Computed values

| Crystal | Space group | Theory | Remark | Calculated band-gap energy [eV] |
|---|---|---|---|---|
| Te8IBr | P1 | optB86b-vdW | - | 0.4 |
| MgZnTe2 | P-4m2 | DFT (PBE) | - | 1.6 |
| GaYN2 | P3m1 | GW (G0W0 from PBE) | - | 1.6 |
| SnCuHoCl6 | R3 | r2SCANh | 4f levels left out | 3.6 |